Within r2SCAN meta-GGA, rhombohedral NaAlS2 (space group R3m, rhombohedral) is found to have an enthalpy of formation of -1.3 eV atom⁻¹.